Calculated properties

GdGaO3 (gadolinium gallium oxide) (space group #62) | r2SCAN | m_h* along a: 4.2 m0 | hole eff. mass (c direction): 5.0 m0 | hole effective mass along [010]: 5.8 m0
TlTbCdCl6 (space group P-31c) | r²SCAN+rVV10 | basal-plane hole effective mass: 1.9 m0 | hole eff. mass (c direction): 0.89 m0
RaCu2O4 (radium copper oxide) (space group #88) | r2SCAN | basal-plane hole effective mass: 4.9 m0 | hole eff. mass (c direction): 7.4 m0
UCs2I4Br2 (space group #2) | r²SCAN+U | hole eff. mass (4° from bc-plane normal): 1.8 m0 | hole effective mass at 10° from [01−1]: 4.6 m0 | hole effective mass at 9° from [011]: 7.1 m0
FrScF4 (francium scandium fluoride) (space group #63) | r2SCAN | m_h* along a: 4.1 m0 | hole eff. mass (c direction): 6.1 m0 | hole effective mass along [010]: 8.7 m0
C5H15B10IO2 (space group #2) | r²SCAN+rVV10 | effective hole mass along a direction 18 degrees from the crystallographic b axis: 45 m0
Ce4ThO10 (space group I4/m) | r2SCAN | basal-plane hole effective mass: 1.9 m0 | hole eff. mass (c direction): 1.4 m0
C8H2O4Cl4 (space group #14) | r²SCAN+rVV10 | m_h* along a: 1.9 m0
In2TeS4 (space group #87) | r²SCAN+rVV10 | basal-plane hole effective mass: 2.2 m0 | hole eff. mass (c direction): 2.8 m0
BaSnS3 (barium tin sulfide) (space group #63) | r²SCAN+rVV10 | m_h* along a: 0.48 m0 | hole eff. mass (c direction): 1.8 m0 | hole effective mass along [010]: 3.1 m0
KNdS2O8 (space group #14) | r2SCAN | hole eff. mass (c direction): 7.6 m0 | hole effective mass along [010]: 18 m0
C6H12MgO14P2 (space group #2) | r²SCAN+rVV10 | effective hole mass along a direction 4 degrees from the crystallographic b axis: 5.2 m0 | hole eff. mass (4° from bc-plane normal): 9.9 m0
NaOsTeO6 (space group P312) | r2SCAN | basal-plane hole effective mass: 2.5 m0
NaPaGeO5 (space group C2/c) | r2SCAN | hole mass 4° off the c-axis: 1.0 m0 | hole effective mass along [010]: 3.7 m0 | hole eff. mass (4° from bc-plane normal): 21 m0
C13H14FNO6 (space group #2) | r²SCAN+rVV10 | hole effective mass at 6 degrees from the crystallographic a direction: 2.9 m0 | hole effective mass m_h* at 9° from the b* axis: 15 m0
CrCl3·6H2O (space group #167) | r²SCAN+U+rVV10 | basal-plane hole effective mass: 19 m0 | hole eff. mass (c direction): 2.1 m0